We ran r2SCAN+rVV10 on Ta$_{0.69}$Ga$_{0.26}$Bi$_{0.05}$O$_{2.19}$ glass (remark: a learned potential made the glass) and found that its vibrational entropy at 300 K is 2.47 k_B per atom and its zero point energy E$_{ZP}$ is 71.0 meV atom⁻¹.
When amorphous Al50Ca34B16 oxynitride with 38% N is calculated with r2SCAN+rVV10 (remark: a learned potential made the glass), the vibrational entropy at 300 K is 1.90 k_B per atom and the zero point energy E$_{ZP}$ is 87.9 meV atom⁻¹.
We ran r2SCAN+rVV10 on Zn$_{0.78}$Ga$_{0.22}$O$_{1.11}$ glass (remark: a learned potential made the glass) and found that its vibrational entropy at 300 K is 2.75 k_B per atom and its zero point energy E$_{ZP}$ is 60.6 meV atom⁻¹.
When amorphous Fe58Co28Zr14 is calculated with DFT-r2SCAN (remark: a learned potential made the glass; some cells are partly ordered), the vibrational entropy at 300 K is 3.68 k_B per atom and the zero point energy E$_{ZP}$ is 35.0 meV atom⁻¹.
When amorphous Sb32Ge25Ga13S30 is calculated with r2SCAN+rVV10 (remark: a learned potential made the glass), the vibrational entropy at 300 K is 4.44 k_B per atom and the zero point energy E$_{ZP}$ is 31.0 meV atom⁻¹.
When Si$_{0.41}$B$_{0.34}$Na$_{0.25}$O$_{1.455}$ glass is calculated with r2SCAN+rVV10 (remark: a learned potential made the glass), the vibrational entropy at 300 K is 1.88 k_B per atom and the zero point energy E$_{ZP}$ is 104 meV atom⁻¹.
When Ag$_{11}$S$_{39}$Sb$_{33}$Te$_{17}$ glass is calculated with r2SCAN+rVV10 (remark: a learned potential made the glass), the vibrational entropy at 300 K is 5.10 k_B per atom and the zero point energy E$_{ZP}$ is 26.2 meV atom⁻¹.
When Ge$_{35}$Se$_{39}$Si$_{26}$ glass is calculated with r2SCAN+rVV10 (remark: a learned potential made the glass), the vibrational entropy at 300 K is 4.05 k_B per atom and the zero point energy E$_{ZP}$ is 36.9 meV atom⁻¹.